Calculated properties

Compound  Space group  Functional  Result
NiRu2Ir3 intermetallic  C2/m  r2SCAN  Ni 3d projected DOS at the Fermi level (states/eV per Ni atom) 0.87; Ru 4d projected DOS at the Fermi level (states/eV per Ru atom) 0.90; Ir 5d projected DOS at the Fermi level (states/eV per Ir atom) 0.76
Ag3Sc3Ge2Si  P-62m  r2SCAN  Sc 3d projected DOS at the Fermi level (states/eV per Sc atom) 0.33; Ag 4d projected DOS at the Fermi level (states/eV per Ag atom) 0.016; Ge 4s projected DOS at the Fermi level (states/eV per Ge atom) 0.001; Ge 4p projected DOS at the Fermi level (states/eV per Ge atom) 0.024; Si 3p projected DOS at the Fermi level (states/eV per Si atom) 0.14
Sr2Ir4AlGe3  P-4m2  r2SCAN  Sr 4d projected DOS at the Fermi level (states/eV per Sr atom) 0.31; Ir 5d projected DOS at the Fermi level (states/eV per Ir atom) 0.37; Al 3p projected DOS at the Fermi level (states/eV per Al atom) 0.33; Ge 4s projected DOS at the Fermi level (states/eV per Ge atom) 0.060; Ge 4p projected DOS at the Fermi level (states/eV per Ge atom) 0.27
Ta2Se  P4/nmm  r2SCAN+rVV10  Ta 5d projected DOS at the Fermi level (states/eV per Ta atom) 0.80; Se 4p projected DOS at the Fermi level (states/eV per Se atom) 0.13